First-principles data

MgCu2SiSSe3 (space group Cm), +0.8% biaxial strain in the (001) plane / DFT-PBEsol / volume 21 A^3/atom
NaRa2NpO6 (space group Fm-3m) / r2SCAN shifted to the HSE06 gap + spin-orbit coupling / long-wavelength index of refraction 1.98 / ε_∞ 3.94 / RI at 589 nm 2.04 / direct absorption edge (α = 1 μm⁻¹) 3.01 eV / calculated onset–gap separation (E_onset − E_gap) 0.28 eV / direct absorption edge (α = 10 μm⁻¹) 4.79 eV
IrScGe(201) slab (space group Pnma, #62) / DFT-r2SCAN / γ_surf 1.8 J m-2
Ga8Te3Se5 (space group Cm), sheet, 1 layer / DFT (LDA) (remark: doubtful) / conduction band minimum below the vacuum level 4.3 eV
SrTe₂ (space group C2/c, #15) / r2SCAN+rVV10 / V_zz(Sr) 0.69 ×10²¹ V/m² / asymmetry parameter η of the Sr EFG tensor 0.87 / magnitude of the Sr quadrupole coupling constant 5.08 MHz / highest ν_NQR(Sr) 0.792 MHz / V_zz(Te) 75.4 ×10²¹ V/m² / asymmetry parameter η of the Te EFG tensor 0.13
C₈H₁₀K₄O₁₃ (space group C2, #5), holes in the valence band / r2SCAN + spin-orbit coupling (remark: The holes are so heavy that they may hop rather than move in bands, which the calculation assumes) / peak thermoelectric power factor per relaxation time at 300 K 4.7 ×10¹⁰ W/(m K² s) / peak thermoelectric power factor per relaxation time at 600 K 5.2 ×10¹⁰ W/(m K² s) / peak thermoelectric power factor per relaxation time at 900 K 5.2 ×10¹⁰ W/(m K² s)
CoLuC (space group P2₁/c, #14) / DFT-PBEsol / formation enthalpy -0.3 eV atom⁻¹
Ru₅Ta₂TiB₂ (space group P4/mbm, #127) / DFT-r2SCAN / real part ε_1 of the complex permittivity for 633 nm light 29 / imaginary permittivity ε″ at 633 nm 28
MgCuP₄O₁₂ (space group C2/c, #15) / r2SCAN+U / net magnetic moment μ 0.1 μB per atom
GaNiTi (space group P-6m2, #187) / DFT-r2SCAN / number of electrons in occupied 4p states per Ga atom 2.6 / normalized first moment of the occupied Ga 4p projected density of states about E_F -3.11 eV
GeSb2S2Te2 (space group R3m), +1.2% shear strain between [11-20] and [0001] / DFT-HSE06 (remark: doubtful: the gap is so narrow that the bands may be crossed or inverted) / calculated band gap 0.1 eV
LaGe (space group Cmcm) / DFT-r2SCAN (remark: metallic, and in good metals electrons carry most of the heat) / electronic part of the thermal conductivity at 300 K derived from the electrical resistivity via the W–F law 11 W/(m·K) / K/μ 1.82 / longitudinal sound velocity 4.15 km s⁻¹ / transverse acoustic velocity 2.34 km s⁻¹ / Debye velocity 2.60 km s⁻¹ / T_D 258 K / κ_L,min 0.55 W/(m·K)